P4/nmm ThOS(001)/Fd-3m La2Sn2O7(100) interface | r²SCAN+rVV10 | ideal work of separation: 0.98 J m-2 | smallest cross-interface atomic separation: 2.40 Å | interface dipole barrier: 1.20 eV
glassy In–Ga–Zn–O (14.3 at.% In, 14.3 at.% Ga, 14.3 at.% Zn and 57.1 at.% O), chromium-for-indium substitution, average over sites | hybrid DFT (HSE06) (remark: this method failed its lab check; a learned potential made the glass) | defect U_eff, charge state +1: 1.18 eV | defect U_eff, charge state 0: 1.63 eV